Calculated properties

At the DFT-r2SCAN level, Pd4Au3Zn (P4/mmm) shows a magnetic moment of 0.0 μB per atom.

At the DFT-r2SCAN level, Sc3IrZn3Ge2 (P-62m) shows a ρλ along the worst axis of 20.4 ×10⁻¹⁶ Ω m².

According to DFT-PBEsol, MnMoF6 (R-3) has an average DOS within approximately ±0.2 eV of the Fermi level of 0.847 states/eV per atom, a spin polarization around the Fermi energy of 100 %, a G_Hill of 18.21 GPa, a modulus of elasticity (Hill average) of 38.56 GPa, an elastic stiffness c11 of 33.34 GPa and an elastic stiffness c12 of -9.57 GPa.

At the DFT-r2SCAN level, Zr4FeAg (P4/mcc) shows an incompressibility of 100 GPa.